First-principles data

Task: estimate the r2SCAN result for LiH₃As₂O₇ (C2/m).
Answer: cell volume V (52 atoms) 533.5 Å³ and volume per atom 10.26 Å³

Task: estimate the CHGNet 0.3.0 (machine-learned potential) result for PtNi₅Co₄ (Amm2).
Answer: cell volume V 227.0 Å³ and number of formula units Z 2

Q: What does PBE give for antiperovskite InSc₃N (Pm3̄m)?
A: The cell volume V is 89.30 Å³ and the number of formula units Z is 1.

Q: What does SevenNet-0 (machine-learned potential) give for rock salt sodium chloride (Fm3̄m)?
A: The cell volume V is 184.0 Å³ and the number of formula units Z is 4.

Task: estimate the r²SCAN+D3(BJ) result for ordered Ta₀.₇₅Nb₀.₂₅S₂ (R3̄m).
Answer: cell volume V (hexagonal axes, 36 atoms) 712.1 Å³ and volume per atom 19.78 Å³

Q: What does r2SCAN give for spinel CdHo₂S₄?
A: The cell volume V (Z = 8) is 1403 Å³.

Q: What does r²SCAN+rVV10 give for Ir₃Pa₃Sb₄ (I4̄3d)?
A: The cell volume V (Z = 4) is 887.6 Å³ and the volume per atom is 22.19 Å³.

Task: estimate the MS-PBEl result for CN (Pnnm).
Answer: cell volume V 49.79 Å³ and number of formula units Z 4

Q: What does HSE06 give for Si₆Sn₂CGe₃ (Fmm2)?
A: The cell volume V (48 atoms) is 1037 Å³ and the volume per atom is 21.61 Å³.

Task: estimate the HSE06 result for Bi₄Mg₂EuSr (Cmcm).
Answer: cell volume V 1011 Å³ and number of atoms in the cell 32

Q: What does PBEsol give for Ga₄SbAs₂P (P4̄2m)?
A: The cell volume V is 187.2 Å³ and the number of formula units Z is 1.

Task: estimate the PBEsol result for Ag₂Y₂Ba₂S₄TeSe (Amm2).
Answer: cell volume V 622.9 Å³ and number of atoms in the cell 24

Q: What does PBEsol give for InScRb₂IBr₅ (P1)?
A: The cell volume V is 364.1 Å³ and the number of formula units Z is 1.

Task: estimate the BLYP+D3 result for B4 magnesium selenide.
Answer: cell volume V 104.6 Å³ and number of formula units Z 2

Task: estimate the HSE06+D3 result for KNb3O8 (Cmcm).
Answer: cell volume V (48 atoms) 703.2 Å³ and volume per atom 14.65 Å³

Q: What does r2SCAN give for MgAc₂BaO₅ (I4/mcm)?
A: The cell volume V is 597.2 Å³, the number of formula units Z is 4 and the volume per atom is 16.59 Å³.

Task: estimate the MS2 result for MoBr3 (Pmmn).
Answer: cell volume V 518.4 Å³ and number of atoms in the cell 16

Q: What does PBEsol give for Al₂Pt₃PdZr₂ (P3m1)?
A: The cell volume V (Z = 1) is 134.9 Å³.

Q: What does r²SCAN+rVV10 give for OsRb₆P₄ (P6₃mc)?
A: The cell volume V is 754.6 Å³ and the number of formula units Z is 2.

Q: What does PET-MAD-S 1.6 (machine-learned potential) give for RbICl₆ (R3̄m)?
A: The cell volume V (hexagonal axes, 24 atoms) is 749.6 Å³.

Task: estimate the r2SCAN result for Cr₂CN (C2/m).
Answer: cell volume V (8 atoms) 71.04 Å³

Task: estimate the r2SCAN result for MnFe6Al (Cmmm).
Answer: cell volume V 765.4 Å³ and number of atoms in the cell 64

Task: estimate the r²SCAN+rVV10 result for CdZn4Se5 (I-4m2).
Answer: cell volume V (20 atoms) 471.8 Å³

Q: What does SevenNet-l3i5 (machine-learned potential) give for Cu₈Hg (I4/mmm)?
A: The cell volume V (18 atoms) is 233.2 Å³ and the volume per atom is 12.95 Å³.

Task: estimate the HSE06 result for MgBe2As2 (P-3m1).
Answer: cell volume V (Z = 1) 79.05 Å³

Task: estimate the PBE+D3(BJ) result for ScB₇N₈ (Pmm2).
Answer: cell volume V 154.9 Å³, number of formula units Z 1 and volume per atom 9.682 Å³

Q: What does r2SCAN give for BaNdO₄B (Pmc2₁)?
A: The cell volume V is 213.9 Å³ and the number of formula units Z is 2.

Task: estimate the PBE result for ordered InAs₀.₅P₀.₅ (P4̄m2).
Answer: cell volume V 113.1 Å³ and number of atoms in the cell 4

Task: estimate the PBEsol result for NiCu₂Co (Cm).
Answer: cell volume V 87.38 Å³ and number of atoms in the cell 8

Task: estimate the HSEsol result for Mg2HgSe3 (Cc).
Answer: cell volume V (24 atoms) 639.6 Å³ and volume per atom 26.65 Å³

Q: What does r2SCAN give for Al3InSb4 (P-43m)?
A: The cell volume V is 246.8 Å³, the number of formula units Z is 1 and the volume per atom is 30.85 Å³.

Task: estimate the r2SCAN result for BiCa₂K₃O₆ (C2/m).
Answer: cell volume V 377.8 Å³, number of atoms in the cell 24 and volume per atom 15.74 Å³